With DFT (PBEsol), we obtain for monoclinic Be2Al2S5 [C2, #5] a cell volume of 321.3 Å³, a number of formula units Z of 2 and a volume per atom of 17.85 Å³.